DFT results

Cu1 Ir1 Ti1 Zn1 in F-43m by vdW-DF2 -> unit-cell volume 241.4 Å³, number of atoms in the cell 16
C1 Sb1 V2 in P6₃/mmc by OFR2 -> unit-cell volume (Z = 2) 107.2 Å³
K1 La1 O7 Ta2 in Amm2 by DFT (r2SCAN) -> unit-cell volume 335.1 Å³, number of formula units Z 2, volume per atom 15.23 Å³
Ag2TcF8 in C2/m by r2SCAN+rVV10 -> unit-cell volume 305.8 Å³, number of formula units Z 2
In₆S₇ (hexaindium heptasulfide) in P2₁/m by rVV10 -> unit-cell volume (26 atoms) 628.4 Å³
chalcopyrite CuAlS2 in I-42d by DFT-LDA -> unit-cell volume (Z = 4) 281.5 Å³
In2PSb in R3m by DFT (PBE) -> unit-cell volume (hexagonal axes) 374.5 Å³, number of formula units Z 3
In2 O5 Sn1 in P2₁/m by r2SCAN+rVV10 -> unit-cell volume (32 atoms) 398.1 Å³
Bi1 Cs2 I6 In1 in R-3 by DFT (r2SCAN) -> unit-cell volume (hexagonal axes, Z = 3) 1482 Å³
Ag1 Mg6 Sc1 in P4/mmm by DFT (r2SCAN) -> unit-cell volume 170.1 Å³, number of atoms in the cell 8
Al2 As8 Bi1 In8 Sb1 in Pm by DFT (r2SCAN) -> unit-cell volume 579.1 Å³, number of atoms in the cell 20
Cr1 Cs2 K1 O3 in P2₁3 by PBE+U -> unit-cell volume 741.2 Å³, number of formula units Z 4